First-principles data

PbCuTe₂O₇ (space group Pbcm, #57) by r2SCAN meta-GGA => electron mass (along c) 0.98 m_e, electron mass (along a) 1.2 m_e, electron mass (along b) 18 m_e
In₂UO₆ (space group P321, #150) by HSE06 hybrid DFT => calculated least direct gap 3.87 eV
Hf₄IrPd (space group P4/mcc, #124) by r2SCAN meta-GGA => nearest neighbours (Hf–Ir) 2.76 Å, nearest neighbours (Pd–Pd) 2.78 Å
zinc blende BeS by r2SCAN meta-GGA => shear modulus 70 GPa, Young's modulus 169 GPa
K3TlNp2Se6 (space group C2/m) by r2SCAN+rVV10 => energy above hull 31 meV/atom, cohesive energy 4.06 eV/atom, density 5.76 g/cm³, formation energy with spin-orbit coupling -1.429 eV/atom
TiCo2ZnGe2 (space group P-3m1), on the lattice of ScCo2ZnGe2 by DFT (PBEsol) => calculated band gap 0.00 eV
Ba₃Sc₂O₅F₂ (space group I4/mmm, #139) by r2SCAN meta-GGA => elastic constant (C11) 181 GPa, elastic constant (C12) 76.0 GPa, elastic constant (C13) 62.3 GPa, elastic constant (C33) 142 GPa, elastic constant (C44) 32.6 GPa, elastic constant (C66) 76.3 GPa
Mg₂Au₂Ag (space group P4/mbm, #127), Li replacing Ag, 1 in 8 by DFT (PBEsol) => density of states within about 0.4 eV of the Fermi level 0.304 states/eV per atom